Simulation summary

La<sub>3</sub>Ga<sub>4</sub>Si<sub>6</sub> in P-3m1, No. 164 by r2SCAN meta-GGA -> modulus of elasticity in shear 25.2 GPa, Young's modulus of elasticity 67.9 GPa, Poisson's ratio σ 0.35, calculated density 5.08 g/cm3, inverse volume compressibility 74.7 GPa, universal anisotropy index A^U 2.4
Fe4CoRh in P3m1 by r2SCAN meta-GGA -> modulus of elasticity in shear 106 GPa, Young's modulus of elasticity 271 GPa